Computed values

compound & space group & case & functional & remark & result \\
\hline
KCaBr3 & Pnma & (100) surface, ending in 2 Br over K, from the bulk band edges & r2SCAN+rVV10 & - & surface electron affinity (EA) 2.18 eV \\
VNi2AgS4 & P-42m & at T = 600 K & r2SCAN & - & third-order force as a percentage of the second-order force for classical thermal displacements 29; 4ph percentage of the scattering rate of heat-carrying modes 36; percentage contribution of tunneling to thermal conductivity 18 \\
GaBa2 & I4/mcm & - & LDA & - & computed band gap 0.00 eV \\
CuZrSc2O & P4/mmm & - & r2SCAN & - & electron occupation of the 2p subshell per oxygen atom 4.9; mean energy of the filled oxygen 2p states measured from the Fermi level -7.36 eV \\
Al5Te4Se4(100) surface & F-43m & - & r2SCAN & - & surface energy σ 0.07 J/m² \\
Rh3YC & Pm-3m & n-type conduction & r2SCAN+SOC & The undoped crystal's own electrons and holes change the coefficient by 10 μV/K or more up to 10²¹ per cm³ at 300 K, up to 10²¹ at 600 K and up to 10²¹ at 900 K, and the second set's often at heavier doping and lower temperature too. Those values hang on the overlap, and on giving electrons and holes the same relaxation time. r2SCAN can close a real gap. HSE06 gives these bands no gap & Seebeck coefficient at 900 K and a carrier concentration of 1e+18 cm⁻³ -5 uV/K; Seebeck coefficient at 900 K and a carrier concentration of 1e+19 cm⁻³ -5 uV/K; Seebeck coefficient at 900 K and a carrier concentration of 1e+20 cm⁻³ -8 uV/K; Seebeck coefficient at 900 K and a carrier concentration of 1e+21 cm⁻³ -28 uV/K \\
IrRhPdS4 & Imma & - & r2SCAN & - & R(450 nm) 45 %; R(550 nm) 40 %; R(633 nm) 41 %; R(650 nm) 40 % \\
PuMnCl5 & C2/c & - & r2SCAN+U+rVV10 & - & electron effective mass mn* (density of states) 13 m_0; effective density of states for electrons at T = 300 K 1.2e+21 cm⁻³; splitting between the lowest CB and the next like-spin CB 0.00 eV; opposite-spin CB edge relative to the overall CB minimum 1.60 eV; mh* 28 m_0; DOS effective mass m*_DOS (holes) 13 m_0 \\
PdNa2H4 & I4/mmm & - & r2SCAN & without LO-TO splitting & highest phonon wavenumber at q = 0 (without LO–TO splitting) 1912 cm-1 \\
PtRhNiNb & I-4m2 & - & r2SCAN & - & shear modulus 108 GPa; elastic modulus (E) 284 GPa; Poisson coefficient 0.32; crystallographic density Dx 13.1 g/cm^3; K 257 GPa; universal elastic anisotropy index 0.68 \\
Ba2LaIn3 & Cmmm & - & r2SCAN & - & E_f -0.55 eV atom⁻¹ \\
MgZnSe2 & Pmn21 & holes & r2SCAN+SOC & - & Seebeck coefficient at 600 K and a carrier concentration of 1e+18 cm⁻³ 647 uV/K; Seebeck coefficient at 600 K and a carrier concentration of 1e+19 cm⁻³ 450 uV/K; Seebeck coefficient at 600 K and a carrier concentration of 1e+20 cm⁻³ 258 uV/K; Seebeck coefficient at 600 K and a carrier concentration of 1e+21 cm⁻³ 100 uV/K \\